Calculations on La on Hf's site next to Sc on Hf's site in HfO2 (space group Pca21) with DFT (r2SCAN) yield an Eb (> 0 is attractive) for (La_Hf–Sc_Hf) (q = -2) formed from La_Hf (q = -1) + Sc_Hf (q = -1) of -0.11 eV.